Computed values

Crystal	Space group	Theory	Result
PdPt4S8	R-3m	DFT (r2SCAN)	average frequency weighted by the Pd partial VDOS 87 1/cm; average frequency weighted by the Pt partial VDOS 144 1/cm; average frequency weighted by the S partial VDOS 277 1/cm
Ca2(CN2)F2	#164	DFT (r2SCAN)	average frequency weighted by the Ca partial VDOS 223 1/cm; average frequency weighted by the C partial VDOS 856 1/cm; average frequency weighted by the N partial VDOS 563 1/cm; average frequency weighted by the F partial VDOS 276 1/cm
grumiplucite (Bi2HgS4)	#12	r2SCAN+rVV10	average frequency weighted by the Bi partial VDOS 75 1/cm; average frequency weighted by the Hg partial VDOS 70 1/cm; average frequency weighted by the S partial VDOS 218 1/cm
lutetium niobate (LuNbO4)	#12	DFT (r2SCAN)	average frequency weighted by the Lu partial VDOS 143 1/cm; average frequency weighted by the Nb partial VDOS 260 1/cm; average frequency weighted by the O partial VDOS 425 1/cm
Ba2CuO4	#139	DFT (r2SCAN)	average frequency weighted by the Ba partial VDOS 115 1/cm; average frequency weighted by the Cu partial VDOS 247 1/cm; average frequency weighted by the O partial VDOS 314 1/cm
strontium orthogermanate (Sr2GeO4)	#40	DFT (r2SCAN)	average frequency weighted by the Sr partial VDOS 131 1/cm; average frequency weighted by the Ge partial VDOS 295 1/cm; average frequency weighted by the O partial VDOS 408 1/cm
MgMnSbO6	#163	r2SCAN+U	average phonon frequency ⟨ω⟩ 381 1/cm; Debye temperature ΘD based on the mean phonon frequency ⟨ω⟩ 731 K; largest phonon band gap 54 1/cm; zero-point vibrational energy 70.8 meV/atom; constant-volume specific heat (Cv, 298 K) 0.562 J/(g K)
D022 TaNi3	I4/mmm	DFT (r2SCAN)	average frequency weighted by the Ta partial VDOS 137 1/cm; average frequency weighted by the Ni partial VDOS 204 1/cm
ZnSc2S4	Fd-3m	DFT (r2SCAN)	average frequency weighted by the Zn partial VDOS 139 1/cm; average frequency weighted by the Sc partial VDOS 215 1/cm; average frequency weighted by the S partial VDOS 247 1/cm
thallium gallium diselenide (TlGaSe2)	#140	r2SCAN+rVV10	average frequency weighted by the Tl partial VDOS 42 1/cm; average frequency weighted by the Ga partial VDOS 172 1/cm; average frequency weighted by the Se partial VDOS 135 1/cm
SrAl2Se2S2	#66	r2SCAN+rVV10	average frequency weighted by the Sr partial VDOS 100 1/cm; average frequency weighted by the Al partial VDOS 325 1/cm; average frequency weighted by the Se partial VDOS 146 1/cm; average frequency weighted by the S partial VDOS 244 1/cm
In3AsSe3	#31	r2SCAN+rVV10	average frequency weighted by the In partial VDOS 122 1/cm; average frequency weighted by the As partial VDOS 179 1/cm; average frequency weighted by the Se partial VDOS 136 1/cm
SrNbF7	#11	DFT (r2SCAN)	average frequency weighted by the Sr partial VDOS 125 1/cm; average frequency weighted by the Nb partial VDOS 294 1/cm; average frequency weighted by the F partial VDOS 314 1/cm
Sn5Se6	#12	r2SCAN+rVV10	average frequency weighted by the Sn partial VDOS 86 1/cm; average frequency weighted by the Se partial VDOS 103 1/cm
NaLiBeF4	#62	DFT (r2SCAN)	average frequency weighted by the Na partial VDOS 210 1/cm; average frequency weighted by the Li partial VDOS 338 1/cm; average frequency weighted by the Be partial VDOS 725 1/cm; average frequency weighted by the F partial VDOS 304 1/cm
orthorhombic rubidium perchlorate	-	DFT (r2SCAN)	average frequency weighted by the Rb partial VDOS 74 1/cm; average frequency weighted by the Cl partial VDOS 648 1/cm; average frequency weighted by the O partial VDOS 473 1/cm
Ta2Co2GaSb	#122	DFT (r2SCAN)	average frequency weighted by the Ta partial VDOS 144 1/cm; average frequency weighted by the Co partial VDOS 253 1/cm; average frequency weighted by the Ga partial VDOS 188 1/cm; average frequency weighted by the Sb partial VDOS 180 1/cm
K2MnF6	Fm-3m	r2SCAN+U	average frequency weighted by the K partial VDOS 115 1/cm; average frequency weighted by the Mn partial VDOS 386 1/cm; average frequency weighted by the F partial VDOS 302 1/cm
BaAu2O4	#88	DFT (r2SCAN)	average frequency weighted by the Ba partial VDOS 102 1/cm; average frequency weighted by the Au partial VDOS 154 1/cm; average frequency weighted by the O partial VDOS 445 1/cm
RbAsF6	R-3	DFT (r2SCAN)	average frequency weighted by the Rb partial VDOS 74 1/cm; average frequency weighted by the As partial VDOS 349 1/cm; average frequency weighted by the F partial VDOS 344 1/cm
SrFe2O4	#11	r2SCAN+U	average frequency weighted by the Sr partial VDOS 148 1/cm; average frequency weighted by the Fe partial VDOS 248 1/cm; average frequency weighted by the O partial VDOS 407 1/cm
MgHfNi2Bi2	#122	DFT (r2SCAN)	average phonon frequency ⟨ω⟩ 151 1/cm; Debye temperature ΘD based on the mean phonon frequency ⟨ω⟩ 290 K; largest phonon band gap 27 1/cm; zero-point vibrational energy 28.1 meV/atom; constant-volume specific heat (Cv, 298 K) 0.193 J/(g K)
Ag2AlBSe4	#82	DFT (r2SCAN)	average frequency weighted by the Ag partial VDOS 73 1/cm; average frequency weighted by the Al partial VDOS 307 1/cm; average frequency weighted by the B partial VDOS 517 1/cm; average frequency weighted by the Se partial VDOS 162 1/cm
TlBiPo2	R-3m	r2SCAN+rVV10	average phonon frequency ⟨ω⟩ 59 1/cm; Debye temperature ΘD based on the mean phonon frequency ⟨ω⟩ 113 K; largest phonon band gap 0 1/cm; zero-point vibrational energy 10.9 meV/atom; constant-volume specific heat (Cv, 298 K) 0.119 J/(g K)
ordered CdTe0.75Se0.25	#160	r2SCAN+rVV10	average frequency weighted by the Cd partial VDOS 96 1/cm; average frequency weighted by the Te partial VDOS 108 1/cm; average frequency weighted by the Se partial VDOS 135 1/cm
La4N2Se3	#15	r2SCAN+rVV10	average frequency weighted by the La partial VDOS 123 1/cm; average frequency weighted by the N partial VDOS 405 1/cm; average frequency weighted by the Se partial VDOS 123 1/cm
TaVO4	I41md	r2SCAN+U	average frequency weighted by the Ta partial VDOS 163 1/cm; average frequency weighted by the V partial VDOS 290 1/cm; average frequency weighted by the O partial VDOS 449 1/cm
silver(II) fluoride (AgF2)	#60	r2SCAN+rVV10	average frequency weighted by the Ag partial VDOS 143 1/cm; average frequency weighted by the F partial VDOS 260 1/cm
Sn2Sb2Te5	#164	r2SCAN+rVV10	average frequency weighted by the Sn partial VDOS 78 1/cm; average frequency weighted by the Sb partial VDOS 84 1/cm; average frequency weighted by the Te partial VDOS 88 1/cm
MgScCrS4	#74	DFT (r2SCAN)	average frequency weighted by the Mg partial VDOS 257 1/cm; average frequency weighted by the Sc partial VDOS 213 1/cm; average frequency weighted by the Cr partial VDOS 218 1/cm; average frequency weighted by the S partial VDOS 252 1/cm
Cu3Au-type Mn3Sb	-	DFT (r2SCAN)	average frequency weighted by the Mn partial VDOS 152 1/cm; average frequency weighted by the Sb partial VDOS 128 1/cm
BaSn(BO3)2	R-3	DFT (r2SCAN)	average frequency weighted by the Ba partial VDOS 94 1/cm; average frequency weighted by the Sn partial VDOS 212 1/cm; average frequency weighted by the B partial VDOS 899 1/cm; average frequency weighted by the O partial VDOS 492 1/cm